According to GGA-PBEsol, TiFeO3 [Cmcm, no. 63] has a unit cell volume of 190.2 Å³ and a number of formula units Z of 4. At the r²SCAN level, La2Al2SeS3 [Cm, no. 8] shows a unit cell volume of 370.9 Å³, a number of formula units Z of 2 and a volume per atom of 23.18 Å³. At the PBE0 level, LiTaOF4 [Imm2, no. 44] shows a cell volume V (Z = 2) of 197.3 Å³. At the GGA-PBE level, zinc-blende SiGe shows a unit-cell volume of 175.3 Å³, a number of atoms in the cell of 8 and a volume per atom of 21.91 Å³. According to BEEF-vdW, Cs2ThIBr5 [I4mm, no. 107] has a volume of the unit cell of 822.5 Å³ and a number of formula units Z of 2. At the GFN1-xTB (tight binding) level, GeCSi6 [Cmm2, no. 35] shows a unit cell volume (Z = 2) of 326.1 Å³ and a volume per atom of 20.38 Å³. At the PBE+D3(BJ) level, WMo3S6Se2 [Pmm2, no. 25] shows a unit cell volume (12 atoms) of 215.0 Å³. According to PET-OMat-S (machine-learned potential), A-type yttria has a unit-cell volume of 68.74 Å³ and a number of formula units Z of 1. According to BEEF-vdW, Sr6ZnIn [Cmmm, no. 65] has a volume of the unit cell (Z = 2) of 705.4 Å³. According to WC, MgZrAuAg [F-43m, no. 216] has a unit cell volume (Z = 4) of 294.1 Å³ and a volume per atom of 18.38 Å³. At the r2SCAN+U level, CsSrVF6 [Imma, no. 74] shows a unit cell volume of 634.7 Å³ and a number of formula units Z of 4. At the HSE level, CsKTl2Pb2 [P4mm, no. 99] shows a cell volume V of 242.4 Å³ and a number of formula units Z of 1. At the r²SCAN level, Mn3IrB [Pm-3m, no. 221] shows a unit-cell volume (Z = 1) of 62.40 Å³. According to PET-MAD-S 1.6 (machine-learned potential), Pb4C3Ge [P3m1, no. 156] has a unit cell volume of 175.3 Å³ and a number of formula units Z of 1. According to r2SCAN+rVV10, KNa2SbS4 [I-42m] has a unit cell volume of 389.8 Å³ and a number of atoms in the cell of 16. At the r²SCAN level, CaBe2Ge2-type UCo2P2 shows a unit-cell volume (Z = 2) of 138.3 Å³ and a volume per atom of 13.83 Å³.